Compound & Space group & Theory & Remark & Heat of formation [eV atom⁻¹] \\
\hline
Pm2Au5 & Ibam & r²SCAN & - & -0.76 \\
MgZrAu & P63/mmc & r²SCAN & - & -0.51 \\
Zn2Sc2S2Se3 & P-3m1 & rev-vdW-DF2 & - & -1.04 \\
Ca2AlGe & Amm2 & r²SCAN & - & -0.57 \\
AgPb2Br5 & C2/c & r2SCAN+rVV10 & - & -0.90 \\
HfAuGa & P-6m2 & r²SCAN & doubtful: the cell's symmetry or starting geometry may have kept it from a lower structure & -0.56 \\
Hf4Pd & I4/mmm & PBEsol & - & -0.28 \\
In4Sb3Se & Cmmm & AM05 & doubtful: it includes the strain energy of another functional's geometry & -0.11 \\
strontium nitride bromide (Sr2NBr) & R-3m & r²SCAN & - & -1.52 \\
ZrFe2BC & Cmcm & r²SCAN & - & -0.40 \\
C27H33N3O5 & P1 & r2SCAN+rVV10 & - & -0.22 \\
gallium borate (GaBO3) & C2/m & r²SCAN & - & -2.21 \\